DFT results

| compound | symmetry | theory | result |
|---|---|---|---|
| La₆Mg₂₃As | Fm-3m, cubic | r2SCAN | unscreened plasma energy of free electrons 2.04 eV; lowest plasmon 10.73 eV; plasmonic quality −ε1/ε2 at 633 nm 0.74; sunlight absorbed by an opaque piece 33 %; daylight through a 10 nm film 27 %; mean interband ε2 from 800 to 2500 nm 52 |
| NiRu₅Ga₆ | Immm, orthorhombic | r2SCAN | unscreened plasma energy of free electrons 5.03 eV; least unscreened plasma energy over polarisations 4.59 eV; lowest plasmon 20.04 eV; sunlight absorbed by an opaque piece 43 %; daylight through a 10 nm film 32 %; width of hyperbolic range 0.00 eV |
| Hf₂ZrAl₂ | P4/mbm, tetragonal | r2SCAN | unscreened plasma energy of free electrons 4.46 eV; least unscreened plasma energy over polarisations 3.02 eV; lowest plasmon 16.83 eV; sunlight absorbed by an opaque piece 46 %; daylight through a 10 nm film 35 %; width of hyperbolic range 0.00 eV |
| CdMn₇O₁₂ | Im-3, cubic | r2SCAN+U | unscreened plasma energy of free electrons 2.85 eV; sunlight absorbed by an opaque piece 71 %; daylight through a 10 nm film 74 %; mean interband ε2 from 800 to 2500 nm 6.4 |
| Pd₄Zn₃Al₂ | C2/m, monoclinic | r2SCAN | unscreened plasma energy of free electrons 6.73 eV; least unscreened plasma energy over polarisations 5.49 eV; lowest plasmon 16.22 eV; plasmonic quality −ε1/ε2 at 633 nm 1.0; sunlight absorbed by an opaque piece 31 %; daylight through a 10 nm film 45 % |
| Mg2Pd4Sn3 | C2/m | r2SCAN | unscreened plasma energy of free electrons 5.44 eV; lowest plasmon 13.82 eV; plasmonic quality −ε1/ε2 at 633 nm 0.32; sunlight absorbed by an opaque piece 37 %; daylight through a 10 nm film 33 %; width of hyperbolic range 0.00 eV |
| CaMg₂Si₂ | I4/mmm, tetragonal | r2SCAN | unscreened plasma energy of free electrons 3.39 eV; least unscreened plasma energy over polarisations 3.34 eV; lowest plasmon 13.68 eV; sunlight absorbed by an opaque piece 54 %; daylight through a 10 nm film 21 %; width of hyperbolic range 0.00 eV |
| MgHf5Rh6 | Immm | r2SCAN | unscreened plasma energy of free electrons 4.02 eV; least unscreened plasma energy over polarisations 2.91 eV; lowest plasmon 12.83 eV; plasmonic quality −ε1/ε2 at 633 nm 0.13; sunlight absorbed by an opaque piece 43 %; daylight through a 10 nm film 43 % |
| Y₅Pd₂Te | I4/mcm, tetragonal | r2SCAN | unscreened plasma energy of free electrons 2.08 eV; least unscreened plasma energy over polarisations 2.01 eV; lowest plasmon 13.11 eV; plasmonic quality −ε1/ε2 at 633 nm 0.34; sunlight absorbed by an opaque piece 45 %; daylight through a 10 nm film 37 % |
| BaNi₂Sn | R-3m, rhombohedral | r2SCAN | unscreened plasma energy of free electrons 4.67 eV; least unscreened plasma energy over polarisations 1.42 eV; lowest plasmon 10.78 eV; sunlight absorbed by an opaque piece 47 %; daylight through a 10 nm film 36 %; width of hyperbolic range 0.64 eV |
| WPd₂Ag | P4/mmm, tetragonal | r2SCAN | unscreened plasma energy of free electrons 6.12 eV; least unscreened plasma energy over polarisations 5.31 eV; lowest plasmon 23.21 eV; plasmonic quality −ε1/ε2 at 633 nm 0.30; sunlight absorbed by an opaque piece 35 %; daylight through a 10 nm film 24 % |
| LaAuAl2 | Cmcm | r2SCAN | unscreened plasma energy of free electrons 3.18 eV; least unscreened plasma energy over polarisations 3.11 eV; lowest plasmon 13.41 eV; sunlight absorbed by an opaque piece 42 %; daylight through a 10 nm film 15 %; width of hyperbolic range 0.00 eV |
| BiRh₂Te₃ | P-3m1, trigonal | r2SCAN+rVV10 | unscreened plasma energy of free electrons 1.62 eV; lowest plasmon 18.31 eV; plasmonic quality −ε1/ε2 at 633 nm 0.02; sunlight absorbed by an opaque piece 38 %; daylight through a 10 nm film 23 %; width of hyperbolic range 0.00 eV |
| Y4PtS3 | Cmmm | r2SCAN | unscreened plasma energy of free electrons 3.02 eV; least unscreened plasma energy over polarisations 2.82 eV; lowest plasmon 13.00 eV; sunlight absorbed by an opaque piece 53 %; daylight through a 10 nm film 53 %; width of hyperbolic range 0.00 eV |
| Au₂PdSn | I-4m2, tetragonal | r2SCAN | unscreened plasma energy of free electrons 6.45 eV; least unscreened plasma energy over polarisations 6.36 eV; plasmonic quality −ε1/ε2 at 633 nm 0.47; sunlight absorbed by an opaque piece 34 %; daylight through a 10 nm film 26 %; width of hyperbolic range 0.00 eV |
| ScMg₂Ni | I4/mmm, tetragonal | r2SCAN | unscreened plasma energy of free electrons 4.88 eV; least unscreened plasma energy over polarisations 4.41 eV; lowest plasmon 12.94 eV; plasmonic quality −ε1/ε2 at 633 nm 0.30; sunlight absorbed by an opaque piece 34 %; daylight through a 10 nm film 33 % |
| CaMgIn | I4/mmm, tetragonal | r2SCAN | unscreened plasma energy of free electrons 4.34 eV; least unscreened plasma energy over polarisations 3.72 eV; lowest plasmon 10.89 eV; plasmonic quality −ε1/ε2 at 633 nm 0.50; sunlight absorbed by an opaque piece 36 %; daylight through a 10 nm film 31 % |
| Sc₅Mg₂Rh₂In | P4/mbm, tetragonal | r2SCAN | unscreened plasma energy of free electrons 2.78 eV; least unscreened plasma energy over polarisations 2.42 eV; lowest plasmon 12.23 eV; plasmonic quality −ε1/ε2 at 633 nm 0.09; sunlight absorbed by an opaque piece 42 %; daylight through a 10 nm film 32 % |
| BaNi₅Sb₃ | Cmcm, orthorhombic | r2SCAN | unscreened plasma energy of free electrons 2.78 eV; least unscreened plasma energy over polarisations 2.10 eV; lowest plasmon 13.37 eV; plasmonic quality −ε1/ε2 at 633 nm 0.37; sunlight absorbed by an opaque piece 44 %; daylight through a 10 nm film 39 % |
| LaRu₂CP | Cmcm, orthorhombic | r2SCAN | unscreened plasma energy of free electrons 3.13 eV; least unscreened plasma energy over polarisations 2.20 eV; lowest plasmon 16.11 eV; sunlight absorbed by an opaque piece 47 %; daylight through a 10 nm film 24 %; width of hyperbolic range 0.00 eV |
| Pd₇SnSb₂As₂ | I4/mmm, tetragonal | r2SCAN | unscreened plasma energy of free electrons 4.41 eV; least unscreened plasma energy over polarisations 1.21 eV; lowest plasmon 14.70 eV; plasmonic quality −ε1/ε2 at 633 nm 0.58; sunlight absorbed by an opaque piece 32 %; daylight through a 10 nm film 21 % |
| SrZn₂Ga | Amm2, orthorhombic | r2SCAN | unscreened plasma energy of free electrons 4.34 eV; least unscreened plasma energy over polarisations 3.80 eV; lowest plasmon 11.37 eV; plasmonic quality −ε1/ε2 at 633 nm 0.05; sunlight absorbed by an opaque piece 40 %; daylight through a 10 nm film 23 % |
| Y₅InTe₄ | I4/m, tetragonal | r2SCAN+rVV10 | unscreened plasma energy of free electrons 3.50 eV; least unscreened plasma energy over polarisations 3.33 eV; lowest plasmon 15.50 eV; sunlight absorbed by an opaque piece 58 %; daylight through a 10 nm film 45 %; width of hyperbolic range 0.00 eV |
| ScNbSb | Pnma, orthorhombic | r2SCAN | unscreened plasma energy of free electrons 2.81 eV; least unscreened plasma energy over polarisations 2.22 eV; lowest plasmon 17.21 eV; sunlight absorbed by an opaque piece 49 %; daylight through a 10 nm film 26 %; width of hyperbolic range 0.00 eV |
| Ca3Mg3Zn8 | Immm | r2SCAN | unscreened plasma energy of free electrons 4.60 eV; least unscreened plasma energy over polarisations 4.02 eV; lowest plasmon 11.25 eV; plasmonic quality −ε1/ε2 at 633 nm 1.2; sunlight absorbed by an opaque piece 26 %; daylight through a 10 nm film 28 % |
| Ta2Si | Pnma | r2SCAN | unscreened plasma energy of free electrons 3.52 eV; least unscreened plasma energy over polarisations 2.98 eV; lowest plasmon 21.34 eV; sunlight absorbed by an opaque piece 43 %; daylight through a 10 nm film 20 %; width of hyperbolic range 0.00 eV |
| CaNi2Cu10 | Fmmm | r2SCAN | unscreened plasma energy of free electrons 4.80 eV; least unscreened plasma energy over polarisations 4.69 eV; lowest plasmon 8.23 eV; plasmonic quality −ε1/ε2 at 633 nm 0.65; sunlight absorbed by an opaque piece 31 %; daylight through a 10 nm film 28 % |
| AcNiGa2 | Cmmm | r2SCAN | unscreened plasma energy of free electrons 3.71 eV; least unscreened plasma energy over polarisations 2.02 eV; lowest plasmon 12.82 eV; plasmonic quality −ε1/ε2 at 633 nm 0.11; sunlight absorbed by an opaque piece 45 %; daylight through a 10 nm film 32 % |
| Zr₄RuIr₃ | I4/mmm, tetragonal | r2SCAN | unscreened plasma energy of free electrons 4.36 eV; lowest plasmon 13.37 eV; plasmonic quality −ε1/ε2 at 633 nm 0.11; sunlight absorbed by an opaque piece 40 %; daylight through a 10 nm film 27 %; width of hyperbolic range 0.00 eV |
| Ac₂Rh₂I | P-6m2, hexagonal | r2SCAN+rVV10 | unscreened plasma energy of free electrons 2.03 eV; least unscreened plasma energy over polarisations 0.54 eV; lowest plasmon 11.45 eV; interband onset 0.58 eV; sunlight absorbed by an opaque piece 52 %; daylight through a 10 nm film 33 % |
| LaYAsSe | R3m, rhombohedral | r2SCAN+rVV10 | unscreened plasma energy of free electrons 4.47 eV; lowest plasmon 1.55 eV; width of clear window above plasmon 0.42 eV; sunlight absorbed by an opaque piece 56 %; daylight through a 10 nm film 69 %; width of hyperbolic range 0.00 eV |
| La₃Mg₄Cu₄ | Immm, orthorhombic | r2SCAN | unscreened plasma energy of free electrons 3.42 eV; least unscreened plasma energy over polarisations 3.04 eV; lowest plasmon 11.26 eV; plasmonic quality −ε1/ε2 at 633 nm 0.67; sunlight absorbed by an opaque piece 32 %; daylight through a 10 nm film 29 % |